Q: What does DFT (r2SCAN) give for Pd4Sn3Sr2Y (space group No. 115)?
A: The real part of the dielectric constant at a wavelength of 633 nm is -5.5 and the Im(ε) at 633 nm is 9.8.

Task: estimate the DFT (r2SCAN) result for F6O4PbZr3 (space group No. 225).
Answer: conduction-band density-of-states effective mass 3.6 m_e, conduction band effective density of states N_c at 300 K 1.7e+20 per cm³, ΔE to next CB 0.51 eV, hole mass 0.86 m_e, hole DOS effective mass 0.85 m_e and effective density of states in the valence band at 300 K 2e+19 per cm³

Task: estimate the DFT (r2SCAN) result for AuO3Sb (space group No. 12) (at 300 K).
Answer: median speed of the phonons responsible for heat conduction along the easiest heat-flow direction 2.0 km s⁻¹ and median τ_ph (heat carriers, highest-κ direction) 33 ps

Task: estimate the r2SCAN+U result for Al4O7V (space group No. 63) (at 300 K).
Answer: median MFP of heat-carrying phonons 66 nm, thermal-conductivity-weighted median phonon group velocity 3.8 km s⁻¹ and median phonon lifetime (heat-carrying modes) 16 ps

Q: What does r2SCAN+rVV10 give for C24H32CuN4O6 (space group P-1)?
A: The electron band mass is 47.00 m_e.

Task: estimate the r2SCAN+U+rVV10 result for Cl6CrIn2Na (space group No. 14).
Answer: V_zz(Na) 0.153 ×10²¹ V/m², Na-site field-gradient asymmetry parameter 0.20, abs(C_Q) for Na 0.385 MHz, highest zero-field quadrupole resonance frequency of the Na nuclei 0.194 MHz, V_zz(In) 1.90 ×10²¹ V/m² and In-site field-gradient asymmetry parameter 0.51

Task: estimate the HSE12 result for the (010) facet of Al2InN5Sc2 (space group No. 44) (6.6 Å film).
Answer: theoretical band gap 3.09 eV

Q: What does SevenNet-0 (machine-learned potential) give for Pd2AuSn (space group Fm-3m) (remark: without LO-TO splitting)?
A: The highest Γ-point phonon frequency is 109 cm-1.

Task: estimate the DFT (r2SCAN) result for H7LaNi5 (space group No. 186).
Answer: La 5d electron count per atom (filled states) 2.2, occupied La 5d band centre relative to E_F -3.81 eV, La 4f electron count per atom (filled states) 0.2, occupied La 4f band centre relative to E_F -2.35 eV, Ni 3d electron count per atom (filled states) 8.9 and occupied Ni 3d band centre relative to E_F -1.98 eV

Task: estimate the DFT (r2SCAN) result for Al3As2In2Sb3 (space group No. 44) (on the lattice of In2Ga3As2Sb3).
Answer: wavenumber of the lowest-lying optical phonon at the Brillouin zone centre (negative if imaginary) 40.58 cm-1

Task: estimate the LDA (VWN) result for V2Nb3N5 (space group P-6m2).
Answer: density of states within about 0.2 eV of the Fermi energy 0.173 states/eV per atom

Task: estimate the DFT (r2SCAN) result for CaH4C4O6 (space group No. 20) (remark: signs depend on the cell's orientation).
Answer: e14 0.03 C/m², e25 0.12 C/m² and e36 -0.11 C/m²

Task: estimate the DFT (r2SCAN) result for NiPd4 (space group No. 71) (remark: doubtful: the result may have an error that comes from the set-up or the analysis).
Answer: wavenumber of the lowest-lying optical phonon at the Brillouin zone centre (negative if imaginary) -275.1 cm-1

Q: What does r2SCAN+rVV10 give for Cmcm ZrSi2(001)/P21/c ZrO2(110)?
A: The shortest distance across the interface is 1.68 Å and the potential step due to the interface dipole is 1.42 eV.

Task: estimate the DFT (r2SCAN) result for B2Fe5Zn (space group No. 140).
Answer: incompressibility 185 GPa

Q: What does r2SCAN+U shifted to the HSE06 gap give for Al3La4NiO12 (space group No. 139)?
A: The theoretical absorption onset relative to the band gap is 0.24 eV, the E_onset (direct absorption, α = 10/μm) is 3.26 eV, the direct absorption coefficient at 589 nm is 0.00 per μm and the ideal PCE at 0.5 μm absorber thickness (direct transitions only) is 7.9 %.